Computed values

r2SCAN run on orthorhombic Mg2 N3 Ta1 [Cmc2_1] (remark: signs depend on the cell's orientation) finished: e15 component of the piezoelectric stress tensor = -0.17 C/m², e24 component of the piezoelectric stress tensor = -0.21 C/m², e31 component of the piezoelectric stress tensor = -0.38 C/m², e32 component of the piezoelectric stress tensor = -0.53 C/m², e33 component of the piezoelectric stress tensor = 1.56 C/m²
r2SCAN run on tetragonal Ge1 La1 Ru1 [I4/mmm] finished: Drude plasma energy ħΩ_p = 2.12 eV, square root of the mean-square Fermi velocity = 3.55 ×10⁵ m/s, bulk resistivity × electron mean free path = 42.1 ×10⁻¹⁶ Ω m², ħω_p,min = 1.76 eV, maximum plasma energy ħω_p = 2.28 eV, ρ0λ along the best axis = 38.6 ×10⁻¹⁶ Ω m²
r2SCAN run on tetragonal Pt12 Sc1 Sn3 [P4/mmm] finished: avg. Im ε_inter for λ from 800 to 2500 nm = 29
PBEsol run on Ni5PbGe [P4/mmm] finished: second-order elastic constant C33 = 238.8 GPa, second-order elastic constant C44 = 73.54 GPa, Poisson's ratio (Hill) = 0.337, polycrystalline P-wave velocity = 4.948 km s⁻¹, S-wave velocity of the polycrystalline material = 2.454 km s⁻¹, Debye temperature from elastic constants = 348.2 K
r²SCAN+rVV10 run on orthorhombic H1 S2 Sb1 [Pnma] finished: H NQCC (absolute value) = 0.144 MHz, highest H NQR frequency = 0.109 MHz
r²SCAN+U and HSE06 run on tetragonal Mo2 Nd2 O7 [I4_1/a] finished: frequency of the strongest IR mode = 386 cm^-1, integrated molar absorption coefficient of the strongest IR band = 4745 km/mol, total infrared absorption intensity = 13424 km/mol, highest polar LO phonon frequency = 655 cm^-1
r2SCAN run on Nb6FeSn [Pm-3] finished: C11 = 310 GPa, C12 = 101 GPa, C44 = 61.1 GPa
r2SCAN run on Gd2Sn2O7 [Fd-3m], at 600 K finished: κL = 2.4 W m⁻¹ K⁻¹, phonon thermal conductivity of the isotopically pure crystal = 2.4 W m⁻¹ K⁻¹, lattice thermal conductivity κL for 100 nm grains = 1.9 W m⁻¹ K⁻¹, lattice thermal diffusivity = 0.80 mm²/s, constant-volume heat capacity = 2.96 MJ/(m³ K), heat-capacity-weighted anharmonic linewidth-to-frequency ratio in percent = 6.6